DFT results

Formula; Symmetry; Case; Method; Frequency of the lowest Γ-point optical mode (negative values denote imaginary frequencies) [1/cm]
Ga3InAs4; Pmm2; +1% biaxial strain parallel to (010); PET-OMAD-S (machine-learned potential); 51.20